Computed values

We ran r2SCAN on a-Si27.9Y4.7Mg1.8Ta1.8O52.9N10.8 (remark: a learned potential made the glass) and found that its formation energy is -2.637 eV per atom. We ran r2SCAN on a-Si30.6Mg2.1Sr2.1O65.3 (remark: a learned potential made the glass) and found that its formation energy is -2.937 eV per atom.